Computed values

| compound | symmetry | system | method | remark | result |
|---|---|---|---|---|---|
| CuZr<sub>3</sub>O | Cmcm, #63 | - | r²SCAN | - | colour CIELAB (L*) 79; colour CIELAB (a*) 0.00; colour CIELAB (b*) 4; colour CIELAB (C*) 4 |
| Zn<sub>3</sub>Au<sub>6</sub>Ag | P2<sub>1</sub>/m, #11 | - | r²SCAN | - | states at Fermi level with spin-orbit coupling 0.27 per eV per atom |
| CsCeS2 | R-3m | - | r2SCAN+rVV10 and HSE06 | - | static dielectric constant 11.2 |
| Sn<sub>2</sub>FeBa<sub>3</sub>O<sub>9</sub> | P-3m1, #164 | - | HSE06 | - | theoretical band gap 0.00 eV |
| AmBe<sub>2</sub>Si<sub>2</sub>O<sub>7</sub> | Pmn2<sub>1</sub>, #31 | - | r²SCAN | - | site moments (Am) 6.45 μB |
| Ni2As | Cmc21 | - | r²SCAN | - | absorption of a small sphere in water (400 to 700 nm) 19 μm²/μm³; absorption of a small sphere in water (700 to 1350 nm) 4.3 μm²/μm³ |
| Ag2Sc2TiS6 | P-31m | - | r2SCAN shifted to the HSE06 gap | - | theoretical onset above band gap 0.42 eV; onset of direct absorption at 10 per μm 1.85 eV; direct absorption at 589 nm 28 per μm; efficiency of an ideal solar cell 0.5 μm thick by direct absorption 20.0 % |
| La4CoAu | C2/c | - | r²SCAN | - | field gradient Vzz (Co) -9.92 ×10²¹ V/m²; field gradient's asymmetry (Co) 0.28; quadrupole coupling size (Co) 101 MHz; highest NQR line (Co) 21.4 MHz |
| Co2Fe2O3N | Cmm2 | - | r²SCAN | - | theoretical band gap 0.50 eV |
| Au<sub>2</sub>Cu<sub>2</sub>Mg | C2/m, #12 | - | r²SCAN | - | states at Fermi level with spin-orbit coupling 0.28 per eV per atom |
| C40 tantalum digermanide (10-10)/tetragonal AlGaAs<sub>2</sub>(100) [zincblende (110)] interface | - | - | r2SCAN+rVV10 with HSE06 band edges | this method failed a lab check: a barrier's change between two metals on one substrate | electron barrier 0.83 eV; hole barrier 0.92 eV |
| MoNiCuAl | P4mm | +2% biaxial strain in the (100) plane | PBEsol | - | volume 12.9 Å³ per atom |
| OsNiTi<sub>2</sub>Sb<sub>2</sub> | I-42d, #122 | - | r²SCAN | - | field gradient Vzz (Ti) 3.12 ×10²¹ V/m²; field gradient's asymmetry (Ti) 0.90; quadrupole coupling size (Ti) 18.6 MHz; highest NQR line (Ti) 3.64 MHz; field gradient Vzz (Ni) -0.24 ×10²¹ V/m²; field gradient's asymmetry (Ni) 0.00 |
| CoK<sub>2</sub>O<sub>2</sub> | P2<sub>1</sub>/c, #14 | - | r2SCAN+U | without LO-TO splitting | highest zone-center phonon 698 cm⁻¹ |
| Ti<sub>2</sub>Zr | P6/mmm, #191 | (11-20) surface plane | r²SCAN | - | surface energy 1.93 J/m² |
| ZrCuSiAs-type ZnLaAsO | - | (102) surface plane | the study of adsorption in HSE06+D4 (starting from r2SCAN's structures) | - | adsorption energy of CO by HSE06+D4 -0.39 eV |
| Nb3VFe4Sb4 | P-43m | - | HSEsol+SOC | doubtful: it includes the strain energy of another functional's geometry | energy of mixing from NbFeSb and VFeSb in the F-43m structure 11.20 meV/atom |
| Ag<sub>6</sub>SbAsS<sub>6</sub> | R3, #146 | - | HSE06+SOC | - | undoped Seebeck coefficient with scattering by density of states (900 K) 456 μV/K |
| CuY<sub>3</sub>GeS<sub>7</sub> | P6<sub>3</sub>, #173 | germanium on the yttrium site (GeY) | r2SCAN with HSE06 band edges | - | emission width at 300 K (electron capture at charge 0) 0.35 eV |
| alpha-gallium(III) nitride | - | indium-manganese pair (InGa–MnGa) | HSE06 | - | net spin moment (charge +2) 2 μB; net spin moment (charge +1) 3 μB; net spin moment (charge 0) 4 μB; net spin moment (charge -1) 5 μB |
| In<sub>4</sub>Cu<sub>3</sub>Sr<sub>8</sub>N<sub>5</sub> | Immm, #71 | - | r²SCAN | - | magnetic moment 0.00 μB per atom |
| OsCeSi | P4/nmm, #129 | - | r²SCAN | - | mean Bader charge (Ce) 1.26 e; mean Bader charge (Os) -1.33 e; mean Bader charge (Si) 0.07 e |
| rutile (titania) | - | platinum replacing titanium (PtTi), Δμ at the growth limit of lowest defect ΔH<sub>f</sub> | r2SCAN with HSE06 band edges | - | formation energy with Fermi level in mid gap 0.47 eV |
| TiSi<sub>4</sub>C<sub>5</sub> | I-4, #82 | - | PBEsol | - | lowest optical phonon at the zone centre (negative if imaginary) 284.4 cm⁻¹ |
| ordered Ga<sub>0.2</sub>Al<sub>0.8</sub>As | Imm2, #44 | - | PBEsol | - | volume 22.8 Å³ per atom |
| MnGaGe | I4/mmm | - | r²SCAN | - | mean interband ε2 from 800 to 2500 nm 21 |
| ScGa3N4 | Cm | - | r²SCAN | - | rms displacement along one axis (N, 0 K) 5.1 pm; rms displacement along one axis (N, 300 K) 6.9 pm; rms displacement along one axis (Sc, 0 K) 4.0 pm; rms displacement along one axis (Sc, 300 K) 6.7 pm; rms displacement along one axis (Ga, 0 K) 3.6 pm; rms displacement along one axis (Ga, 300 K) 6.4 pm |
| ordered TlSn<sub>0.5</sub>Ge<sub>0.5</sub>I<sub>3</sub> | P4mm, #99 | - | r2SCAN+rVV10 | - | electrons per atom (filled shells, Tl 6s) 2.0; band centre from the valence band top (filled shells, Tl 6s) -5.82 eV; electrons per atom (filled shells, Tl 6p) 0.8; electrons per atom (filled shells, Sn 5s) 1.9; band centre from the valence band top (filled shells, Sn 5s) -6.41 eV; electrons per atom (filled shells, Sn 5p) 1.8 |
| Rh5Al3 | Cmmm | +0.5% biaxial strain in the (001) plane | AM05 | - | theoretical band gap 0.00 eV |
| UHg<sub>2</sub>Cs<sub>2</sub>Br<sub>6</sub> | C2/m, #12 | - | r2SCAN+rVV10 | - | hole mass (at 15° from the normal to the ab plane) 24 m_e; hole mass (at 15° from a) 31 m_e |
| Ba<sub>4</sub>AsPO | Cmcm, #63 | - | r2SCAN+rVV10 | - | hole mass (along a) 0.35 m_e; hole mass (along c) 0.36 m_e; hole mass (along b) 1.8 m_e |
| Lu2Si2O7 | C2/m | Mg on Lu's site | DD-RSH-CAM | - | emission width at 300 K (electron capture at charge 0) 0.90 eV |